Formula, Space group, Theory, Remark, Result
tetragonal perovskite SnTiO3, -, r2SCAN+U, -, volume of the unit cell 66.40 Å³; number of formula units Z 1
MgH2F14As2, P-1, r2SCAN+rVV10, -, volume of the unit cell 223.8 Å³; number of atoms in the cell 19
MgCdO2, R-3m, PET-OMat-S (machine-learned potential), -, volume of the unit cell (hexagonal axes) 139.7 Å³; number of atoms in the cell 12
SbNS2F6, C2/m, PBEsol+D3(BJ), -, volume of the unit cell 308.5 Å³; number of formula units Z 2
KRu2O6, P-31m, DFT (r2SCAN), -, volume of the unit cell 135.8 Å³; number of formula units Z 1
Hf2CN, P4/mmm, DFT (PBEsol), -, volume of the unit cell 47.04 Å³; number of formula units Z 1
MoTiS3Se, P3m1, HSE06+D3(BJ), -, volume of the unit cell 107.0 Å³; number of atoms in the cell 6; volume per atom 17.84 Å³
Ge2SiN4, Pm, PET-OMat-S (machine-learned potential), -, volume of the unit cell (Z = 2) 167.6 Å³
Cu12Mo, Im-3, DFT (r2SCAN), -, volume of the unit cell (26 atoms) 324.3 Å³
Al2In4PAs5, P3m1, DFT (r2SCAN), -, volume of the unit cell 312.8 Å³; number of formula units Z 1
Y3Pt9GaB2, P-3m1, DFT (r2SCAN), -, volume of the unit cell (Z = 1) 256.4 Å³; volume per atom 17.09 Å³
PtPd2Fe, P4/mmm, DFT (r2SCAN), -, volume of the unit cell 57.92 Å³; number of atoms in the cell 4; volume per atom 14.48 Å³
HfTaC2, R-3m, DFT (PBEsol), -, volume of the unit cell (hexagonal axes) 138.8 Å³; number of formula units Z 3; volume per atom 11.57 Å³
ScLaOSe2, P4/nmm, vdW-DF2, -, volume of the unit cell (Z = 2) 243.0 Å³
Fe2Ca2O7, Fd-3m, r2SCAN+U, -, volume of the unit cell 978.6 Å³; number of formula units Z 8
La2GeCl2, R-3m, vdW-DF3-opt2, -, volume of the unit cell (hexagonal axes) 452.5 Å³; number of atoms in the cell 15
Cs4Li4Cu2Ga2Se5S3, C2, DFT (r2SCAN), -, volume of the unit cell (80 atoms) 2009 Å³
In4SnC2Te, P-6m2, DFT (PBEsol), -, volume of the unit cell (Z = 1) 156.5 Å³
LaTaO4 (lanthanum tantalate), P2/c, DFT (PBE), -, volume of the unit cell 168.8 Å³; number of formula units Z 2
UGeO4, I41/a, DFT (PBEsol), -, volume of the unit cell (24 atoms) 284.9 Å³
Y2PbTe4, P2/m, r2SCAN+rVV10, -, volume of the unit cell 247.2 Å³; number of formula units Z 1
MnVO4, Cmcm, MACE-MPA-0 (machine-learned potential), doubtful: it relaxed to a cell whose proportions differ from the given one's by over 8%, volume of the unit cell (Z = 4) 308.5 Å³
Sr2MgWO6, I4/m, DFT (PBE), -, volume of the unit cell 254.1 Å³; number of formula units Z 2; volume per atom 12.71 Å³
ordered In0.875Ga0.125As, Pmm2, DFT (PBE), -, volume of the unit cell 469.3 Å³; number of atoms in the cell 16; volume per atom 29.33 Å³
VTlF3, P6_3/mmc, DFT (r2SCAN), -, volume of the unit cell 162.3 Å³; number of atoms in the cell 10
Ni2CuSrF8, Cmmm, r2SCAN+U, -, volume of the unit cell (24 atoms) 315.4 Å³
Zn2MgO3, Pmm2, DFT (r2SCAN), -, volume of the unit cell (12 atoms) 141.6 Å³
InSc2N3, C2/m, DFT (PBE), -, volume of the unit cell (24 atoms) 289.3 Å³
B2 PdMn, -, PET-OMat-S (machine-learned potential), not the ground state, volume of the unit cell 30.42 Å³; number of atoms in the cell 2; volume per atom 15.21 Å³
Cu4PdCa, F-43m, DFT (r2SCAN), -, volume of the unit cell 345.8 Å³; number of formula units Z 4
SbB5N6, R32, GFN1-xTB (tight binding), -, volume of the unit cell (hexagonal axes) 368.6 Å³; number of atoms in the cell 36; volume per atom 10.24 Å³
SnS2 (tin(IV) sulfide), P4_2/nmc, rVV10, -, volume of the unit cell 157.8 Å³; number of formula units Z 2